Simulation summary

[r2SCAN+D3(BJ)] AgAuCl4 (silver tetrachloroaurate) (C2/m): volume of the conventional unit cell (12 atoms) = 306.6 Å³, volume per atom = 25.55 Å³
[vdW-DF-cx] MgSi (Pnma): volume of the conventional unit cell (8 atoms) = 153.8 Å³, volume per atom = 19.22 Å³
[SevenNet-0 (machine-learned potential)] HfZr2C2 (Immm): unit cell volume (10 atoms) = 157.2 Å³
[HSE06] Cd2PbSe3 (P3m1): cell volume V (Z = 2) = 386.9 Å³
[r²SCAN] Ta3B4 (Immm): volume of the unit cell = 144.6 Å³, number of atoms in the cell = 14
[PBEsol] In3N2As (Imm2): unit-cell volume (12 atoms) = 226.0 Å³
[PBEsol] TiSi (titanium monosilicide) (Fm-3m): cell volume (8 atoms) = 127.8 Å³, volume per atom = 15.98 Å³
[r²SCAN] ZnSnAs2 (zinc tin arsenide) (R3m): conventional cell volume (hexagonal axes, Z = 3) = 303.6 Å³
[PET-OMat-S+D3(BJ) (machine-learned potential)] Cu2Y2Sr2SeSTe4 (Amm2): unit cell volume = 619.4 Å³, number of atoms in the cell = 24, volume per atom = 25.81 Å³
[LDA] ZrUC2 (R-3m): cell volume (hexagonal axes) = 161.6 Å³, number of formula units Z = 3
[HSE06+D3] AlSF (P3m1): volume of the unit cell = 57.81 Å³, number of atoms in the cell = 3, volume per atom = 19.27 Å³
[rev-vdW-DF2] ordered Sn0.5Ge0.5Se (Cmc21): cell volume V (16 atoms) = 411.1 Å³